Simulation summary

We ran LDA on Ba$_{3}$NiTa$_{2}$O$_{9}$ (P$\bar{3}$m1) and found that its cell volume is 193.0 Å³ and its number of atoms in the cell is 15.

When Cu$_{2}$ZrP$_{2}$ (P$\bar{3}$m1) is calculated with PBEsol, the volume of the conventional unit cell is 75.47 Å³ and the number of atoms in the cell is 5.